compound	space group	case	functional	λep	electron mean free path at 300 K [nm]
HfRh2Zn	Fm-3m	on the lattice of HfAu2Zn	DFT (r2SCAN)	0.170	15.32